Simulation summary

Compound  Space group  Theory  Remark  Result
MgAl2Te2O10  P42/mnm  r2SCAN meta-GGA  -  mass density 5.42 g/cm^3; energy relative to competing phases 24 meV per atom; E_coh 4.90 eV/atom
TlIn(BO3)2  No. 148  r2SCAN+rVV10  -  mass density 6.66 g/cm^3; energy relative to competing phases -2 meV per atom; E_coh 5.52 eV/atom
amorphous Ge17Ag5Se50S28  -  r2SCAN+rVV10  a learned potential made the glass  ρ 3.910 g/cm^3; E 15.7 GPa; ⟨CN⟩ 2.53; average bond length d_avg 2.353 angstrom; formation energy -0.0701 eV/atom
a-W76Al18Nb6  -  r2SCAN meta-GGA  a learned potential made the glass  ρ 15.284 g/cm^3; ⟨CN⟩ 12.59; average bond length d_avg 2.858 angstrom; formation energy 0.282 eV/atom